DFT-r2SCAN run on Zr2CSn MAX phase (P63/mmc) finished: volume of the unit cell (8 atoms) = 144.7 Å³
PBEsol+U run on tetragonal CuScO2 (P4/mmm) finished: unit cell volume (Z = 1) = 40.52 Å³
DFT-r2SCAN run on monoclinic NaLiZn2I6 (Cm) finished: volume of the unit cell = 709.4 Å³, number of atoms in the cell = 20
rVV10 run on monoclinic SbGaTe3 (P21/m) finished: conventional cell volume = 342.9 Å³, number of atoms in the cell = 10
r²SCAN+D3 run on 1T-VSe2 (P-3m1) finished: volume of the unit cell = 60.93 Å³, number of formula units Z = 1
DFT-r2SCAN run on orthorhombic TiSnO4 (Cmmm) finished: unit cell volume (12 atoms) = 135.0 Å³
DFT-PBEsol run on hexagonal TiZrSnC (P63mc) finished: unit cell volume = 128.6 Å³, number of formula units Z = 2
DFT-PBEsol run on D022 MoAl3 finished: conventional cell volume (8 atoms) = 118.8 Å³